First-principles data

La$_2$Y$_2$Pt$_3$ in I2$_1$3 was studied in DFT-r2SCAN, where its unscreened intraband plasma energy equals 1.81 eV, its ħω of the lowest plasmon equals 11.70 eV, its −Re(ε)/Im(ε) at a wavelength of 633 nm equals 0.61, its solar absorptance of an opaque sample equals 41 %, its visible light transmittance of a 10 nm film equals 38 % and its average interband ε₂ between 800 and 2500 nm equals 44.
Within vdW-DF-cx, ordered Ta$_{0.5}$Nb$_{0.5}$N in Pmma is found to have a ΔE$_f$ of -1.3 eV/atom.
C$_{14}$H$_{26}$Mo$_2$N$_3$NaO$_{17}$ in P1 was studied in r2SCAN+U+rVV10, where its electron DOS mass m$_{de}$ equals 20 m₀, its effective density of states at the conduction band edge at 300 K equals 2.2e+21 cm⁻³, its ΔE to next CB (same spin) equals 0.07 eV, its ΔE from CBM to opposite-spin CBM equals 0.01 eV, its valence-band density-of-states effective mass equals 13 m₀ and its effective density of states in the valence band at 300 K equals 1.1e+21 cm⁻³.
Within DFT (LDA), InO in Immm is found to have a computed minimum direct band gap of 0.417 eV.
Within DFT-r2SCAN, NaCa$_3$Dy$_2$Ru$_6$Si$_6$ in P4mm is found to have an average volume per atom of 20 A^3/atom.
Within DFT-HSE06, the O$_{S}$ defect in rock salt MgS in Fm-3m is found to have a (2+/0) defect level above the top of the valence band of 0.12 eV and a (2+/0) defect level below the bottom of the conduction band of 3.69 eV.
Within r2SCAN+SOC, electrons in BaSb in P-62m (remark: The undoped crystal's own electrons and holes change the coefficient by 10 μV/K or more up to 10¹⁹ per cm³ at 600 K and up to 10¹⁹ at 900 K, and the second set's often at heavier doping and lower temperature too. Those values hang on the gap, and on giving electrons and holes the same relaxation time. r2SCAN usually makes a gap too narrow. HSE06 gives these bands a gap of 0.50 eV) is found to have a maximum power factor divided by relaxation time at 300 K with a Seebeck coefficient magnitude of at least 100 μV/K of 12 ×10¹⁰ W/(m K² s) and a maximum power factor divided by relaxation time at 600 K with a Seebeck coefficient magnitude of at least 100 μV/K of 46 ×10¹⁰ W/(m K² s).
Within r2SCAN+U, Na$_3$FeF$_6$ in P2$_1$/c is found to have a ⟨μ$_{spin}$(Fe)⟩ including induced moments of 5 μB.
GaAlSe$_3$ in R3c was studied in DFT-r2SCAN (remark: without LO-TO splitting), where its ω$_{max}$(Γ) equals 306 cm^-1.
CaFe2O4-type BaGd$_2$O$_4$ was studied in PBE+U, where its a-axis lattice constant equals 10.58 Å, its unit-cell edge length b equals 3.536 Å and its c equals 12.36 Å.
Within DFT-PBEsol, wurtzite ZnTe (biaxial ε$_∥$ = +1.2%, (10-10) plane) is found to have a min. optical phonon freq. at Γ (imag. as negative) of 40.80 cm^-1.
Within r2SCAN+SOC, electrons in CuIn2PSe2 in I-4m2 (remark: The undoped crystal's own electrons and holes change the coefficient by 10 μV/K or more up to 10¹⁸ per cm³ at 600 K and up to 10¹⁹ at 900 K, and the second set's often at heavier doping and lower temperature too. Those values hang on the gap, and on giving electrons and holes the same relaxation time. r2SCAN usually makes a gap too narrow) is found to have a maximum power factor divided by relaxation time at 600 K with a Seebeck coefficient magnitude of at least 100 μV/K of 2.1 ×10¹⁰ W/(m K² s) and a maximum power factor divided by relaxation time at 900 K with a Seebeck coefficient magnitude of at least 100 μV/K of 4.2 ×10¹⁰ W/(m K² s).